First-principles data

IrAs3 (iridium triarsenide) in Im-3, no. 204, (310) face, As-terminated, with 2 As and 2 As beneath, from the bulk band edges by DFT (r2SCAN) => surface ionization potential (IP) 4.5 eV
C8H10Br2MnN4O2 in C2/c, no. 15 by r²SCAN+rVV10 => Neel temperature 6.3 K, molecular-field ordering temperature 17 K, ΘCW -17 K, magnon energy bandwidth 1.8 meV, speed of the fastest magnons 1.3 km s⁻¹, minimum spin-wave velocity 0.33 km s⁻¹
BaAlSi5O2N7 in P1, no. 1 by DFT (r2SCAN) => Vzz at the Ba nucleus -5.65 ×10²¹ V/m², Ba quadrupolar asymmetry parameter ηQ 0.05, modulus of the barium nuclear quadrupole coupling e²Qq/h 32.3 MHz, highest-frequency Ba NQR line 16.1 MHz, Vzz at the Al nucleus 0.57 ×10²¹ V/m², Al quadrupolar asymmetry parameter ηQ 0.86
IrPb4 in P4/nbm, no. 125 by SCAN+rVV10 => theoretical electronic band gap 0.0 eV
B5P2AsSb2 in P1, no. 1, ordered P1 structure with 44% unlike-atom pairs by hybrid DFT (HSE06) => E − E(C2 ordering) 7.408 meV atom⁻¹
TaPt2Cu in Pmmn, no. 59 by DFT (r2SCAN) => theoretical electronic band gap 0.0 eV
CaAgZnCl5 in C2/c, no. 15 by r²SCAN+rVV10 => mean Bader charge on silver atoms 0.65 e, mean Bader charge on calcium atoms 1.61 e, mean Bader charge on zinc atoms 1.18 e, mean Bader charge on chlorine atoms -0.69 e
NdIrP in I4_1md, no. 109 by DFT (r2SCAN) => average interband contribution to Im(ε) in the 800–2500 nm range 25